compound	symmetry	measured	theory	remark	result
PdY6Si2	P-62m	-	DFT (r2SCAN)	-	distance to the convex hull 72 meV atom⁻¹; E_coh 4.84 eV atom⁻¹; total DOS at the Fermi energy 0.72 per eV per atom; unenhanced Sommerfeld coefficient γ 15.30 mJ/(mol K²); density 5.02 g/cm³
CuKTe	P63/mmc	-	r2SCAN+rVV10	-	50 K vibrational entropy 19.5 J/(mol K); 100 K vibrational entropy 52.5 J/(mol K); 200 K vibrational entropy 98.1 J/(mol K); 298 K vibrational entropy 126.6 J/(mol K); 600 K vibrational entropy 178.2 J/(mol K); 1000 K vibrational entropy 216.3 J/(mol K)
cobalt tetraphosphide (CoP4)	P21/c	-	DFT (r2SCAN)	-	distance to the convex hull 102 meV atom⁻¹; E_coh 3.96 eV atom⁻¹; total DOS at the Fermi energy 0.06 per eV per atom; unenhanced Sommerfeld coefficient γ 0.65 mJ/(mol K²); density 4.20 g/cm³
Pt2RhHf	P4/mmm	-	DFT (r2SCAN)	-	distance to the convex hull 0.0 meV atom⁻¹; E_coh 6.87 eV atom⁻¹; total DOS at the Fermi energy 0.72 per eV per atom; unenhanced Sommerfeld coefficient γ 6.76 mJ/(mol K²); density 17.81 g/cm³; E_form (SOC) -1.064 eV atom⁻¹
Mg7Cu2O9	P-1	-	DFT (r2SCAN)	-	50 K vibrational entropy 5 J/(mol K); 100 K vibrational entropy 40 J/(mol K); 200 K vibrational entropy 160 J/(mol K); 298 K vibrational entropy 281 J/(mol K); 600 K vibrational entropy 551 J/(mol K); 1000 K vibrational entropy 770 J/(mol K)
Pt3Nb	Pm-3m	-	PET-OMAD-S (machine-learned potential)	-	minimum optical phonon frequency ω_min at the Γ point (imaginary modes negative) 101.2 1/cm; coefficient of linear expansion at room temperature averaged over the three principal axes 7.434 ppm/°C; Grüneisen γ(300 K) 2.112; heat capacity at constant pressure (300 K) 98.20 J/(mol K); standard entropy at 298.15 K 160.72 J/(mol K)
Ho2Te5	Cmcm	-	r2SCAN+rVV10	4f levels left out	distance to the convex hull 15 meV atom⁻¹; total DOS at the Fermi energy 0.16 per eV per atom; unenhanced Sommerfeld coefficient γ 2.59 mJ/(mol K²); density 7.90 g/cm³; E_form (SOC) -1.177 eV atom⁻¹
PdNi3TiZr2As4	Pm	-	DFT (r2SCAN)	-	distance to the convex hull 36 meV atom⁻¹; E_coh 4.97 eV atom⁻¹; total DOS at the Fermi energy 0.16 per eV per atom; unenhanced Sommerfeld coefficient γ 4.3 mJ/(mol K²); density 7.66 g/cm³
Ni2CoV3Si3	Pnma	-	PBEsol+DMFT at 600 K with a fixed double counting	-	magnetic-ion contribution to the states at the poorer edge of the DMFT gap (0 if there is no gap or a wide band sets it) 0.00 %; electronic heat capacity coefficient by DMFT 27 mJ/(mol K²)
InAg2Ca4	P63/mmc	-	DFT (r2SCAN)	-	distance to the convex hull 62 meV atom⁻¹; E_coh 2.67 eV atom⁻¹; total DOS at the Fermi energy 0.68 per eV per atom; unenhanced Sommerfeld coefficient γ 11.27 mJ/(mol K²); density 4.10 g/cm³
In9Sc2Sr3	Immm	-	DFT (r2SCAN)	-	distance to the convex hull 71 meV atom⁻¹; E_coh 3.01 eV atom⁻¹; total DOS at the Fermi energy 0.46 per eV per atom; unenhanced Sommerfeld coefficient γ 15.1 mJ/(mol K²); density 5.95 g/cm³
iridium (Ir)	R-3m	Ir (Fm-3m): linear thermal expansion coefficient 6.4 10⁻⁶/K (298 K), Grüneisen parameter 1.97; Ir (fcc, Fm-3m): linear thermal expansion coefficient 6.84 10⁻⁶/K, linear thermal expansion coefficient 6.5 10⁻⁶/K (293 to 373 K), heat capacity 25 J/(mol K)	DFT (PBEsol)	-	minimum optical phonon frequency ω_min at the Γ point (imaginary modes negative) 102.5 1/cm; coefficient of linear expansion at room temperature averaged over the three principal axes 6.239 ppm/°C; linear thermal expansion coefficient perpendicular to the c axis at room temperature 6.074 ppm/°C; linear thermal expansion coefficient parallel to the c axis at room temperature 6.567 ppm/°C; Grüneisen γ(300 K) 2.507; heat capacity at constant pressure (300 K) 25.03 J/(mol K)
Rb4Au3Cd	Pmm2	-	DFT (r2SCAN)	-	distance to the convex hull 7 meV atom⁻¹; E_coh 2.06 eV atom⁻¹; total DOS at the Fermi energy 0.30 per eV per atom; unenhanced Sommerfeld coefficient γ 5.60 mJ/(mol K²); density 5.67 g/cm³; E_form (SOC) -0.238 eV atom⁻¹
NiRuSc2	Fm-3m	-	DFT (r2SCAN)	-	minimum optical phonon frequency ω_min at the Γ point (imaginary modes negative) 166.1 1/cm; coefficient of linear expansion at room temperature averaged over the three principal axes 8.897 ppm/°C; Grüneisen γ(300 K) 1.494; heat capacity at constant pressure (300 K) 95.20 J/(mol K); standard entropy at 298.15 K 120.88 J/(mol K)
Co2Zr3Si7	P2/m	-	DFT (r2SCAN)	-	distance to the convex hull 93 meV atom⁻¹; E_coh 5.53 eV atom⁻¹; total DOS at the Fermi energy 0.34 per eV per atom; unenhanced Sommerfeld coefficient γ 9.7 mJ/(mol K²); density 5.50 g/cm³
Mn9Zr2Hf	P3m1	-	DFT (r2SCAN)	-	distance to the convex hull 36 meV atom⁻¹; E_coh 4.00 eV atom⁻¹; total DOS at the Fermi energy 0.71 per eV per atom; unenhanced Sommerfeld coefficient γ 20.0 mJ/(mol K²); density 7.42 g/cm³; E_form (SOC) -0.098 eV atom⁻¹
Ga5Fe2Zr4	P2/m	-	DFT (r2SCAN)	-	distance to the convex hull 175 meV atom⁻¹; E_coh 4.61 eV atom⁻¹; total DOS at the Fermi energy 0.47 per eV per atom; unenhanced Sommerfeld coefficient γ 12.2 mJ/(mol K²); density 7.08 g/cm³
NiCoTi6	I4/mmm	-	DFT (r2SCAN)	-	distance to the convex hull 42 meV atom⁻¹; E_coh 4.85 eV atom⁻¹; total DOS at the Fermi energy 0.85 per eV per atom; unenhanced Sommerfeld coefficient γ 16.08 mJ/(mol K²); density 5.53 g/cm³
RhSrAs	P213	-	DFT (r2SCAN)	-	distance to the convex hull 0.0 meV atom⁻¹; E_coh 4.37 eV atom⁻¹; total DOS at the Fermi energy 0.23 per eV per atom; unenhanced Sommerfeld coefficient γ 1.59 mJ/(mol K²); density 6.34 g/cm³
V3Mo3Ge2	R32	-	DFT (r2SCAN)	-	distance to the convex hull 0.0 meV atom⁻¹; E_coh 5.19 eV atom⁻¹; total DOS at the Fermi energy 0.39 per eV per atom; unenhanced Sommerfeld coefficient γ 7.44 mJ/(mol K²); density 8.64 g/cm³
Mo2NbTa	F-43m	-	DFT (r2SCAN)	-	distance to the convex hull 79 meV atom⁻¹; E_coh 6.50 eV atom⁻¹; total DOS at the Fermi energy 0.64 per eV per atom; unenhanced Sommerfeld coefficient γ 6.04 mJ/(mol K²); density 11.62 g/cm³; E_form (SOC) -0.089 eV atom⁻¹
InRu2La2	C2/c	-	DFT (r2SCAN)	-	distance to the convex hull 28 meV atom⁻¹; E_coh 4.95 eV atom⁻¹; total DOS at the Fermi energy 0.42 per eV per atom; unenhanced Sommerfeld coefficient γ 4.95 mJ/(mol K²); density 8.27 g/cm³
Co2CaSi2N	I4/mmm	-	PBEsol+DMFT	-	γ 12.246 mJ/(mol K²)
Ta2Pd3	I4/mmm	-	DFT (r2SCAN)	-	distance to the convex hull 110 meV atom⁻¹; E_coh 5.96 eV atom⁻¹; total DOS at the Fermi energy 0.59 per eV per atom; unenhanced Sommerfeld coefficient γ 7.00 mJ/(mol K²); density 14.26 g/cm³; E_form (SOC) -0.310 eV atom⁻¹
FeW3Ta4	Pmmm	-	DFT (r2SCAN)	-	distance to the convex hull 42 meV atom⁻¹; E_coh 7.61 eV atom⁻¹; total DOS at the Fermi energy 0.49 per eV per atom; unenhanced Sommerfeld coefficient γ 9.28 mJ/(mol K²); density 17 g/cm³; E_form (SOC) -0.061 eV atom⁻¹
beta-Sn2P2O7	P-1	-	DFT (r2SCAN)	-	CV at 50 K 52 J/(mol K); CV at 100 K 96 J/(mol K); CV at 200 K 152 J/(mol K); CV at 298 K 187 J/(mol K); CV at 600 K 240 J/(mol K); CV at 1000 K 260 J/(mol K)
ZnHf3	Pm-3m	-	DFT (r2SCAN)	-	distance to the convex hull 88 meV atom⁻¹; E_coh 5.20 eV atom⁻¹; total DOS at the Fermi energy 0.57 per eV per atom; unenhanced Sommerfeld coefficient γ 5.40 mJ/(mol K²); density 12.64 g/cm³; E_form (SOC) -0.057 eV atom⁻¹
AlC2P	I-42d	-	harmonic phonons in HSE06 (as a correction to r2SCAN's)	-	harmonic ZPVE at the HSE06 level 109.6 meV atom⁻¹; vibrational entropy at 298 K (HSE06) 35.2 J/(mol K); heat capacity at 298 K in the harmonic approximation (HSE06) 54.4 J/(mol K)
Cu2OSe	I-42d	-	PBEsol+DMFT	-	γ 3.520 mJ/(mol K²)
Sn2PtSc6	P-62m	-	DFT (r2SCAN)	-	distance to the convex hull 26 meV atom⁻¹; E_coh 4.81 eV atom⁻¹; total DOS at the Fermi energy 0.73 per eV per atom; unenhanced Sommerfeld coefficient γ 15.39 mJ/(mol K²); density 5.70 g/cm³; E_form (SOC) -0.772 eV atom⁻¹
AlNi2Sr2	Immm	-	PBEsol+DMFT	-	γ 5.235 mJ/(mol K²)
Ir9FeZr2	P4/mmm	-	DFT (r2SCAN)	-	distance to the convex hull 24 meV atom⁻¹; E_coh 7.23 eV atom⁻¹; total DOS at the Fermi energy 0.68 per eV per atom; unenhanced Sommerfeld coefficient γ 19.2 mJ/(mol K²); density 18.23 g/cm³; E_form (SOC) -0.541 eV atom⁻¹